{"formula": "cubic AuAg", "sg": "Pm-3m", "xc": "HSE06", "remark": "doubtful", "mean Fermi velocity ⟨vF⟩ [10⁵ m/s]": 15.29}
{"formula": "Cu3Au-type Ni3Sn", "case": "-1% biaxial strain in the (001) plane", "xc": "optB88-vdW", "mean Fermi velocity ⟨vF⟩ [10⁵ m/s]": 1.434}